formula	symmetry	case	functional	remark	result
Na2ZnBe2O4	C2/m	-	r²SCAN shifted to the HSE06 gap	-	onset of direct absorption at 1 per μm 5.66 eV; calculated onset above band gap 1.46 eV; onset of direct absorption at 10 per μm 6.26 eV; direct absorption at 589 nm 0.00 per μm; efficiency of an ideal solar cell 0.5 μm thick by direct absorption 0.0 %
C20H18F2N2O4	P-1, #2	pressurized to 1 GPa	rVV10	-	lowest optical phonon at the zone centre (negative if imaginary) 52.06 cm⁻¹
Mg3 S2 Se1	Cc, #9	positive charge carriers (holes)	r²SCAN+SOC	-	Seebeck coefficient at 300 K (doping 1e+18 per cm³) 652 μV/K; Seebeck coefficient at 300 K (doping 1e+19 per cm³) 454 μV/K; Seebeck coefficient at 300 K (doping 1e+20 per cm³) 264 μV/K; Seebeck coefficient at 300 K (doping 1e+21 per cm³) 102 μV/K
Ti2TaZn	P4/mmm	(110) surface, 4.5 Å film	r²SCAN	-	density of states within about 0.2 eV of the Fermi level 1.218 states/eV per atom
Au1 Cu2 Ta3 Zn6	Cmmm, #65	-	r²SCAN	-	bulk modulus 152 GPa
RhSnS	P21/c	-	r²SCAN+rVV10	-	volume 18.5 Å³ per atom
Ti2Mo2Ni	I4/mmm	-	r²SCAN	-	quadrupole coupling size (Mo) 1.18 MHz; highest NQR line (Mo) 0.353 MHz; field gradient Vzz (Ni) -0.63 ×10²¹ V/m²; field gradient's asymmetry (Ni) 0.00; quadrupole coupling size (Ni) 2.49 MHz; highest NQR line (Ni) 1.24 MHz
ordered MnSe0.5S0.5	Pmma, #51	-	r²SCAN	-	volume 23.2 Å³ per atom
Ca3 Ga1	P42/n, #86	-	r²SCAN	-	states at the Fermi level 0.54 per eV per atom
Mn3Fe4V6O24	P-1	-	r²SCAN+U	-	shear modulus 43.6 GPa; Young's modulus 114 GPa; Poisson ratio 0.31; density 3.80 g/cm³; hydrostatic bulk modulus 97.5 GPa; universal anisotropy index 0.26
Ca2 Ga1 Ni4 P3	P-4m2, #115	-	r²SCAN	-	plasma frequency 4.53 eV; rms Fermi velocity 4.45 ×10⁵ m/s; resistivity times mean free path 11.3 ×10⁻¹⁶ Ω m²; lowest plasma frequency 4.00 eV; highest plasma frequency 4.77 eV; resistivity times mean free path along best axis 10.0 ×10⁻¹⁶ Ω m²
Ag3 In2 Sr1	P63/mmc, #194	-	r²SCAN	-	states at the Fermi level per eV per atom of its element (Sr 4d) 0.53; states at the Fermi level per eV per atom of its element (Ag 4d) 0.047; states at the Fermi level per eV per atom of its element (In 5s) 0.048; states at the Fermi level per eV per atom of its element (In 5p) 0.62
SrCaRh	Pmma	-	r²SCAN	-	states at the Fermi level 0.49 per eV per atom
Mg3 Mo1 N4	Pmn21, #31	N_i defect	r²SCAN with HSE06 band edges	further charges may be stable	zero phonon line (electron capture at charge +1) 2.80 eV; relaxation energy (electron capture at charge +1) 0.76 eV; mean phonon energy (electron capture at charge +1) 121 meV; lower bound on the Huang Rhys factor (electron capture at charge +1) 6.3; classical barrier to nonradiative capture (electron capture at charge +1) 1.37 eV; emission peak if radiative (electron capture at charge +1) 2.04 eV
2H-tantalum disulfide	-	-	vdW-DF3-opt2	-	net magnetic moment 0.00 μB per atom
Ni4 Rh1 Ru2	I4/mmm, #139	-	r²SCAN, with independent particles	-	film's extinction coefficient k at 365 nm 4.08; film's refractive index n at 365 nm 1.50